Within r²SCAN with HSE06 band edges, an Y vacancy in ZnYPO (R-3m) (in the growth environment that most promotes this defect) is found to have a midgap formation energy of 1.20 eV. A substitutional F impurity at the O site in rhombohedral BiBa<sub>2</sub>SbO<sub>6</sub> (in the growth environment that most promotes this defect) was studied in r²SCAN with HSE06 band edges, where its midgap formation energy equals 0.81 eV. Within r²SCAN with HSE06 band edges, a substitutional S impurity at the O site in B-type scandia (at (0, 0, 0) on Wyckoff site 2a, growth optimized to form this defect) (remark: further charges may be stable) is found to have a midgap formation energy of 1.80 eV. Within r²SCAN with HSE06 band edges, a native O interstitial in scandium vanadate (Cmcm) (in the growth environment that most promotes this defect) is found to have a midgap formation energy of 2.77 eV. A substitutional K impurity at the Ba site in Mg<sub>2</sub>BaSb<sub>2</sub> (P-3m1) (in the growth environment that most promotes this defect) was studied in r²SCAN+rVV10 with HSE06 band edges, where its midgap formation energy equals -0.14 eV. Within r²SCAN+rVV10 with HSE06 band edges, Rb vacancy in RbPaS3 (Pm-3m) (in the growth that favours it most) (remark: further charges may be stable) is found to have a midgap formation energy of 0.92 eV. Within r²SCAN with HSE06 band edges, Sr vacancy in SrHfSi3O9 (P-6c2) (in the growth that favours it most) (remark: further charges may be stable) is found to have a midgap formation energy of 1.17 eV. Li on Sr's site in SrMg2N2 (P-3m1) (in the growth that favours it most) was studied in r²SCAN with HSE06 band edges (remark: further charges may be stable), where its midgap formation energy equals 1.34 eV. A H interstitial defect in Pd<sub>3</sub>Rb<sub>2</sub>Se<sub>4</sub> (Fddd) (in the growth environment that most promotes this defect) was studied in r²SCAN+rVV10 with HSE06 band edges, where its midgap formation energy equals 1.82 eV. A substitutional S impurity at the F site in SnZrF<sub>6</sub> (P2/c) (4g site at (0.24, 0.31, 0.42), under growth conditions most favorable to the defect) was studied in r²SCAN+rVV10 with HSE06 band edges (remark: further charges may be stable), where its midgap formation energy equals 1.91 eV. A substitutional Li impurity at the Mg site in InMgCuTe<sub>3</sub> (Cm) (in the growth environment that most promotes this defect) was studied in r²SCAN+rVV10 with HSE06 band edges, where its midgap formation energy equals -0.08 eV. Interstitial H in Bi6ZnO7(PO4)2 (C2) (in the growth that favours it most) was studied in r²SCAN with HSE06 band edges, where its midgap formation energy equals 0.05 eV.